Calculated properties

Ag2InSbS4 [Pmn21] / r2SCAN+rVV10 / bulk over shear modulus: 3.14 / longitudinal sound speed: 3.54 km/s / transverse sound speed: 1.67 km/s / mean sound speed: 1.88 km/s / Debye temperature: 195 K / minimum lattice thermal conductivity: 0.46 W/(m K)
BiScO4 [Cmmm], holes / r2SCAN + spin-orbit coupling (remark: The undoped crystal's own electrons and holes change the coefficient by 10 μV/K or more up to 10¹⁹ per cm³ at 900 K, and the second set's often at heavier doping and lower temperature too. Those values, of which some even have their sign reversed, hang on the gap, and on giving electrons and holes the same relaxation time. r2SCAN usually makes a gap too narrow. HSE06 gives these bands a gap of 1.80 eV) / highest power factor over relaxation time (300 K): 5.3 ×10¹⁰ W/(m K² s) / highest power factor over relaxation time (600 K): 14 ×10¹⁰ W/(m K² s) / highest power factor over relaxation time (900 K): 27 ×10¹⁰ W/(m K² s)
Ba<sub>3</sub>Zn<sub>2</sub>As<sub>4</sub> [C2/m] / r2SCAN+rVV10 / interband onset: 0.92 eV / sunlight absorbed by an opaque piece: 66 % / daylight through a 10 nm film: 38 % / width of hyperbolic range: 0.04 eV / mean interband ε2 from 800 to 2500 nm: 1.3
La<sub>3</sub>CBi(001) slab [Pnma], terminated by La over Bi / r2SCAN+rVV10 / work function: 2.68 eV
W3Cr [Cmmm] / SevenNet-l3i5 (machine-learned potential) / lowest optical phonon at the zone centre (negative if imaginary): 70.69 cm⁻¹
Zn4BeS5 [I-4m2], Zn vacancy, site 4e at 0 0 0.2 / r2SCAN with HSE06 band edges (remark: further charges may be stable) / transition level above valence band (+3/+2): 0.03 eV / transition level below conduction band (+3/+2): 3.72 eV / transition level above valence band (-1/-2): 1.24 eV / transition level below conduction band (-1/-2): 2.51 eV
Ca3Ag2Ga [P4/mmm] / LDA / formation energy: -0.38 eV per atom
luzonite-type InGa<sub>3</sub>P<sub>4</sub> [P-43m], Mg incorporated on the Ga sublattice (Mg<sub>Ga</sub>), defect formation energy minimized over growth conditions / r2SCAN with HSE06 band edges / formation energy with Fermi level at valence band top (charge 0): 1.24 eV / formation energy with Fermi level at valence band top (charge -1): 1.29 eV
Mn<sub>2</sub>RhB<sub>2</sub> [Cmmm] / LDA / density of states within about 0.2 eV of the Fermi level: 0.931 states/eV per atom / spin polarisation near the Fermi level: 6.66 % / largest spin moment on one atom: 2.163 μB
amorphous Ta77Ge13Bi10 oxide / r2SCAN+rVV10 (remark: a learned potential made the glass) / density: 7.223 g/cm³ / Young's modulus: 83.396 GPa / mean coordination of the cations: 5.500 / mean bond length: 1.982 Å / formation energy: -2.745 eV/atom
chalcopyrite cadmium tin phosphide / HSE06 + spin-orbit coupling / undoped conductivity over relaxation time (900 K): 0.0020 ×10¹⁸ per Ω m s
alpha-NaFeO2-type KBiSe<sub>2</sub>, for T = 300 K / r2SCAN+rVV10 / median free path (heat carriers): 7.6 nm / median speed (heat carriers): 1.6 km/s / median lifetime (heat carriers): 5.3 ps
titanium trisulfide (TiS<sub>3</sub>) [P2<sub>1</sub>/m] / BLYP (remark: it relaxed far from the starting structure) / highest phonon at Γ with LO-TO splitting: 530 cm⁻¹
K<sub>2</sub>Ga<sub>2</sub>O(BO<sub>3</sub>)<sub>2</sub> [P321] / r2SCAN / refractive indices for light polarised (across c): 1.615 / refractive indices for light polarised (along c): 1.541
GaS(0001)/PbSe(100) interface / r2SCAN+rVV10 with HSE06 band edges / valence offset (film less substrate): -1.60 eV
TiNb<sub>3</sub>Al<sub>2</sub>C<sub>2</sub> [P3m1] / r2SCAN / formation energy: -0.66 eV per atom
Hf<sub>2</sub>ZrPtS<sub>8</sub> [C2/m] / HSE06 / density: 5.571 g/cm³ / mean distance to the nearest neighbour: 2.474 Å / lattice constant a: 12.23 Å / lattice constant b: 7.333 Å / lattice constant c: 7.130 Å / β of the conventional cell: 123.0 °
BaMg<sub>2</sub>P<sub>2</sub>(10-11) covered by TaAs<sub>2</sub>(20-1) / r2SCAN+rVV10 / shortest distance across: 2.62 Å / interface dipole: 1.90 eV
Ba<sub>2</sub>TbNbO<sub>6</sub> [I4/m] / RPBE / formation energy: -2.90 eV per atom
K<sub>7</sub>Fe<sub>4</sub>Te<sub>8</sub> [Cc] / r2SCAN+rVV10 / energy above hull: 0.0 meV/atom / cohesive energy: 3.24 eV/atom / density: 3.96 g/cm³ / formation energy with spin-orbit coupling: -0.801 eV/atom
Zn2MnTa2O8 [C2/c] / Boltzmann equation in r2SCAN+U (remark: without scattering by spins) / ratio of the best direction's lattice thermal conductivity to the worst's at 300 K by the Boltzmann equation in r2SCAN+U: 1.70 / lattice thermal conductivity in its worst direction at 300 K by the Boltzmann equation in r2SCAN+U: 3.14 W/(m K) / mean lattice thermal conductivity in r2SCAN+U at 300 K: 4.06 W/(m K)
Fr<sub>2</sub>AgAmBr<sub>6</sub> [Fm-3m] / r2SCAN+rVV10 / quadrupole coupling size (Br): 101 MHz / highest NQR line (Br): 50.3 MHz
Bi<sub>3</sub>Pt gate electrode on SiO<sub>2</sub> / r2SCAN with HSE06 band edges (remark: a learned potential made the glass; doubtful) / hole barrier: 5.266 eV
K₂Ag₂US₄ [C2/m] / r2SCAN with independent particles and HSE06's gap / spread of the onset of absorption between polarisations: 0.18 eV / electronic permittivity by independent particles: 4.96 / limiting solar efficiency of a film 30 nm thick: 1.7 % / absorption coefficient at 589 nm: 0.00 per μm